Calculated properties

Crystal	Space group	System	Method	Result
Hf5Rh6In	Immm	-	r2SCAN meta-GGA	CIE 1976 lightness 70; a* value 5; CIE 1976 b* coordinate 4; metric chroma C*ab 6
Ag2CdZn3Ga2S8	P1	-	r2SCAN meta-GGA	ΔEf -0.8 eV atom⁻¹
monoclinic Ga2O3	-	iron on the gallium site (Fe(Ga)), 4i position, fractional coordinates 0.34, 0, 0.19	r2SCAN with HSE06 band edges	zero-phonon line for electron capture in charge state +2 3.37 eV; dFC (electron capture, initial charge state +2) 0.62 eV; mean phonon energy of the q → q − 1 electron-capture transition with q = +2 70 meV; HR factor S, lower limit (e⁻ capture, charge state +2) 8.8; classical NMP barrier (e⁻ capture, initial charge state +2) 3.04 eV; free-to-bound emission peak (radiative electron capture, initial q = +2) 2.75 eV
perovskite EuScO3	-	-	r2SCAN meta-GGA	bulk modulus B0 170 GPa
LiNbO3-type ZnSnO3	-	(11-20) biaxial strain, ε∥ = +3%, ε⊥ = 0	r2SCAN meta-GGA	ε(0) 21
Cs2RhCl2F4	I4/mmm	-	r2SCAN meta-GGA	electric field gradient (EFG) Vzz at cesium nuclei 8.32 ×10²¹ V/m²; (Vxx − Vyy)/Vzz at the Cs site 0.00; magnitude of the Cs quadrupole coupling constant 0.690 MHz; highest nuclear quadrupole resonance frequency of cesium 0.148 MHz; electric field gradient (EFG) Vzz at rhodium nuclei -25.6 ×10²¹ V/m²; (Vxx − Vyy)/Vzz at the Rh site 0.00
La4OsPtBr2	P2/m	-	r2SCAN+rVV10	volume-normalized absorption cross section of a small nanosphere in water (400–700 nm) 13 μm²/μm³; volume-normalized absorption cross section of a small nanosphere in water (700–1350 nm) 9.6 μm²/μm³
YRhGe2	R-3m	-	r2SCAN meta-GGA	average Bader volume of Y 15.6 Å3; average Bader volume of Rh 19.9 Å3; average Bader volume of Ge 19.4 Å3